NaBa₃SbO₆ in R3̄c, No. 167 / HSE06 / volume of the conventional unit cell (hexagonal axes): 1088 Å³ / number of formula units Z: 6 / volume per atom: 16.49 Å³
ZnAu₂Al in P4/mmm, No. 123 / HISS+SOC / cell volume V (4 atoms): 62.78 Å³ / volume per atom: 15.69 Å³
CSi₃ in P3m1, No. 156 / BLYP / volume of the unit cell (4 atoms): 62.57 Å³
Ba₂GdO₃I in P4/nmm, No. 129 / r2SCAN+rVV10 / cell volume (Z = 2): 322.1 Å³
PuCoC₂ in Amm2, No. 38 / r2SCAN / volume of the conventional unit cell: 99.25 Å³ / number of formula units Z: 2
PbSnPAs in R3m, No. 160 / PBE+D3(BJ) / volume of the conventional unit cell (hexagonal axes, Z = 3): 388.7 Å³ / volume per atom: 32.40 Å³
BaPtSi3 in I4mm / PBEsol / unit cell volume (Z = 2): 191.7 Å³ / volume per atom: 19.17 Å³
In₃Si₂₃ in Pm3̄n, No. 223 / r2SCAN / conventional cell volume (Z = 2): 1058 Å³ / volume per atom: 20.34 Å³